Computed values

AgSnO(AsO4) (space group C2/c), (100) face, O-terminated, with O and AgSnOAs beneath | r²SCAN | directionally averaged tensile surface stress: 1.7 N/m
La2NiAl4Ge2 (space group I4/mmm), (101) face, Al-terminated, with Ge beneath | r²SCAN | directionally averaged tensile surface stress: 1.5 N/m
cubic BaNbO3, (110) face, terminated by a half layer of O, with BaNbO beneath | r²SCAN | directionally averaged tensile surface stress: 0.5 N/m
Sc4GeTe4 (space group C2/m), (101) face, Sc4GeTe4-terminated, with Sc4GeTe4 beneath | r2SCAN+rVV10 | directionally averaged tensile surface stress: 0.8 N/m
HfCr2 (space group Fd-3m), (110) surface, ending in half a plane of Cr over HfCr | r²SCAN | directionally averaged tensile surface stress: -0.1 N/m
Ba2CaWN4 (space group Fddd), (101) face, Ba-terminated, with Ca beneath | r²SCAN | directionally averaged tensile surface stress: 0.4 N/m
Sc2Se3 (scandium(III) selenide) (space group Fddd), (010) face, Sc2Se3-terminated, with Sc2Se3 beneath | r²SCAN | directionally averaged tensile surface stress: 0.9 N/m
Ba4Bi3O10 (space group I4/mmm), (001) surface, ending in O over Ba | r²SCAN | directionally averaged tensile surface stress: 0.9 N/m